Simulation summary

[r2SCAN+U] CoBO3 (P-1): average Bader charge of Co = 1.77 e, average Bader charge of B = 2.43 e, average Bader charge of O = -1.40 e
[r2SCAN+rVV10] C14H12Br2CoO6 (C2/c): average Bader charge of Co = 1.46 e, average Bader charge of H = 0.26 e, average Bader charge of C = 0.21 e, average Bader charge of O = -1.23 e, average Bader charge of Br = -0.09 e
[DFT (r2SCAN)] VCo6Ga5 (Cmmm): average Bader charge of V = 1.06 e, average Bader charge of Co = -0.39 e, average Bader charge of Ga = 0.26 e
[DFT (r2SCAN)] LaMgSn6 (P4/mmm): average Bader charge of La = 1.38 e, average Bader charge of Mg = 1.51 e, average Bader charge of Sn = -0.48 e
[DFT (r2SCAN)] Sc6SiAs2S3 (C2/m): average Bader charge of Sc = 1.65 e, average Bader charge of Si = -1.88 e, average Bader charge of As = -1.75 e, average Bader charge of S = -1.52 e
[DFT (r2SCAN)] CaAuF4 (I4/mcm): average Bader charge of Ca = 1.71 e, average Bader charge of Au = 1.19 e, average Bader charge of F = -0.72 e
[DFT (r2SCAN)] YScAl3Si2 (Cm): average Bader charge of Y = 1.46 e, average Bader charge of Sc = 1.44 e, average Bader charge of Al = 0.34 e, average Bader charge of Si = -1.95 e
[DFT (r2SCAN)] V3P (I-4): average Bader charge of V = 0.61 e, average Bader charge of P = -1.83 e